We ran r2SCAN+rVV10 on tin-119 Mössbauer spectra of PtSnS₄ in P2/m and found that its isomer shift at Sn nuclei (CaSnO₃ or SnO₂ standard) is 1.31 mm/s, its electric quadrupole splitting at the tin nucleus is 0.49 mm/s, its EFG tensor eigenvalue V_zz for Sn is -5.38 ×10²¹ V/m² and its asymmetry parameter of the electric field gradient at Sn is 0.84. When the 119Sn Mössbauer spectrum of Mg2SnTa2O8 in C2/c is calculated with r2SCAN, the isomer shift at Sn nuclei (CaSnO₃ or SnO₂ standard) is 4.34 mm/s, the electric quadrupole splitting at the tin nucleus is 0.29 mm/s, the EFG tensor eigenvalue V_zz for Sn is -3.40 ×10²¹ V/m² and the asymmetry parameter of the electric field gradient at Sn is 0.42. When tin-119 Mössbauer spectra of SrMg₆Sn₂ in P4/mmm is calculated with r2SCAN, the isomer shift at Sn nuclei (CaSnO₃ or SnO₂ standard) is 2.05 mm/s, the electric quadrupole splitting at the tin nucleus is -1.35 mm/s, the EFG tensor eigenvalue V_zz for Sn is 16.3 ×10²¹ V/m² and the asymmetry parameter of the electric field gradient at Sn is 0.00.